| Formula | Symmetry | Functional | Remark | Total magnetic moment [μB per formula unit] |
|---|---|---|---|---|
| Co4 Ti1 W1 | F-43m | PBEsol | - | 1.67 |
| Ag3 As1 Se4 | Pmn21 | r²SCAN | - | 0.00 |
| Cu2 Na2 Te4 Ti1 | C2/m | r2SCAN+rVV10 | - | 0.00 |
| Nb1 O4 Sr2 | I4/mmm | PBEsol | the magnetic order is undecided | 0.00 |
| tetradymite (Bi2Te2S) | R-3m | r2SCAN+D4 | - | 0.00 |
| orthorhombic lead monoxide | - | r2SCAN+rVV10 | - | 0.00 |
| langasite-type STGS | - | r²SCAN | - | 0.00 |
| Mg1 S8 Ti4 | R-3m | r²SCAN | - | 1.37 |
| ZrTaVMoS8 | Pmm2 | rVV10 | another spin order may be lower | 1.05 |
| Y3MnCo | Pnnm | PBE | another spin order may be lower | 2.11 |
| BaCo2Cu | Cm | HISS | another spin order may be lower | 4.05 |
| Br1 Nd1 Os1 | P-3m1 | vdW-DF-cx | 4f moments left out | 0.00 |